the Co-Pt-Ni compound Co₂Pt₄Ni₃ (C2/m) was studied in PBEsol+DMFT, where its Sommerfeld constant equals 162.09 mJ/(mol K²).
Within PBEsol+DMFT, WRh2 (Fmmm) is found to have a Sommerfeld constant of 4.782 mJ/(mol K²).